Simulation summary

According to r²SCAN, rhombohedral C₅Ti₈ [#166] has a unit-cell volume (hexagonal axes) of 482.0 Å³ and a number of formula units Z of 3.
According to SevenNet-0 (machine-learned potential), Ba2SnO2Se2 [P21/m] has a unit-cell volume of 362.5 Å³, a number of atoms in the cell of 14 and a volume per atom of 25.89 Å³.
According to r²SCAN, inverse spinel magnesium thioindate [#74] has a unit-cell volume (Z = 4) of 621.6 Å³.
According to r²SCAN, MgBe5S2Te4 [P3m1] has a unit-cell volume of 256.8 Å³ and a number of atoms in the cell of 12.